Calculated properties

compound  space group  method  computed Eg^dir [eV]  computed fundamental gap including spin–orbit effects [eV]
Mn2TlRb3Br8  P-3m1  HSE  4.49  4.18